DFT results

10H-ZnS in P6_3mc, at 600 K by r²SCAN → median mean free path (MFP) of heat-conducting phonons 130 nm, median vg (heat carriers) 2.6 km/s, τ_median of heat-conducting phonons 46 ps
SnCr4AgSe8 in F-43m, at 600 K by r²SCAN → median mean free path (MFP) of heat-conducting phonons 28 nm, median vg (heat carriers) 1.8 km/s, τ_median of heat-conducting phonons 11 ps
RhPSe in P2_13, at 300 K by r²SCAN → median mean free path (MFP) of heat-conducting phonons 150 nm, median vg (heat carriers) 3.4 km/s, τ_median of heat-conducting phonons 38 ps
Ti3PtSr4O12 in P4/m, at 300 K by r²SCAN → median mean free path (MFP) of heat-conducting phonons 2.4 nm, median vg (heat carriers) 3.1 km/s, τ_median of heat-conducting phonons 0.77 ps
BeCu2SiS4 in I-42m, at 600 K by r²SCAN → median mean free path (MFP) of heat-conducting phonons 51 nm, median vg (heat carriers) 3.2 km/s, τ_median of heat-conducting phonons 13 ps
BaGe2O5 in Cmce, at 600 K by r²SCAN → median mean free path (MFP) of heat-conducting phonons 16 nm, median vg (heat carriers) 2.7 km/s, τ_median of heat-conducting phonons 4.9 ps
Ta2Li16ON8 in R-3, at 600 K by r²SCAN → median mean free path (MFP) of heat-conducting phonons 12 nm, median vg (heat carriers) 4.2 km/s, τ_median of heat-conducting phonons 2.5 ps
V2ZnBaO7 in P2_1/c, at 300 K by r²SCAN → median mean free path (MFP) of heat-conducting phonons 1.8 nm, median vg (heat carriers) 1.6 km/s, τ_median of heat-conducting phonons 1.3 ps
chalcopyrite AlGaP2, at 600 K by r²SCAN → median mean free path (MFP) of heat-conducting phonons 350 nm, median vg (heat carriers) 3.7 km/s, τ_median of heat-conducting phonons 92 ps
Ga2MgTe4 in R-3m, at 300 K by r2SCAN+rVV10 → median mean free path (MFP) of heat-conducting phonons 37 nm, median vg (heat carriers) 1.7 km/s, τ_median of heat-conducting phonons 20 ps
Sc2CdSe4 in Fd-3m, at 600 K by r2SCAN+rVV10 → median mean free path (MFP) of heat-conducting phonons 42 nm, median vg (heat carriers) 2.1 km/s, τ_median of heat-conducting phonons 16 ps
ThAc3Cs3Se8 in R-3m, at 300 K by r2SCAN+rVV10 → median mean free path (MFP) of heat-conducting phonons 24 nm, median vg (heat carriers) 1.6 km/s, τ_median of heat-conducting phonons 14 ps
In5P3S3 in Pmm2, at 600 K by r2SCAN+rVV10 → median mean free path (MFP) of heat-conducting phonons 27 nm, median vg (heat carriers) 1.8 km/s, τ_median of heat-conducting phonons 14 ps
Ag2CaO4 in I4_1/a, at 600 K by r²SCAN → median mean free path (MFP) of heat-conducting phonons 22 nm, median vg (heat carriers) 2.9 km/s, τ_median of heat-conducting phonons 7.5 ps
CuGa2AsS2 in I-4m2, at 600 K by r²SCAN → median mean free path (MFP) of heat-conducting phonons 65 nm, median vg (heat carriers) 2.6 km/s, τ_median of heat-conducting phonons 21 ps
Ge3P4 in P-43m, at 600 K by r²SCAN → median mean free path (MFP) of heat-conducting phonons 43 nm, median vg (heat carriers) 2.6 km/s, τ_median of heat-conducting phonons 15 ps
tetragonal InAgS2, at 300 K by r²SCAN → median mean free path (MFP) of heat-conducting phonons 18 nm, median vg (heat carriers) 1.6 km/s, τ_median of heat-conducting phonons 11 ps
Al7ScN8 in Cm, at 300 K by r²SCAN → median mean free path (MFP) of heat-conducting phonons 270 nm, median vg (heat carriers) 5.5 km/s, τ_median of heat-conducting phonons 40 ps
Bi2Ca2O2S3 in C2/m, at 300 K by r²SCAN → median mean free path (MFP) of heat-conducting phonons 17 nm, median vg (heat carriers) 2.1 km/s, τ_median of heat-conducting phonons 8.0 ps
AlGeTe in R-3m, at 600 K by r2SCAN+rVV10 → median mean free path (MFP) of heat-conducting phonons 41 nm, median vg (heat carriers) 2.0 km/s, τ_median of heat-conducting phonons 21 ps
hollandite Ru6BaO12 in P4/n, at 600 K by r²SCAN → median mean free path (MFP) of heat-conducting phonons 17 nm, median vg (heat carriers) 2.6 km/s, τ_median of heat-conducting phonons 6.9 ps
cubic BaSnO3 in Pm-3m, at 300 K by r²SCAN → median mean free path (MFP) of heat-conducting phonons 15 nm, median vg (heat carriers) 3.3 km/s, τ_median of heat-conducting phonons 6.7 ps
In2Se3 in Cc, at 600 K by r2SCAN+rVV10 → median mean free path (MFP) of heat-conducting phonons 24 nm, median vg (heat carriers) 1.6 km/s, τ_median of heat-conducting phonons 13 ps
Pa2N3Cl in C2/m, at 600 K by r2SCAN+rVV10 → median mean free path (MFP) of heat-conducting phonons 17 nm, median vg (heat carriers) 2.4 km/s, τ_median of heat-conducting phonons 6.5 ps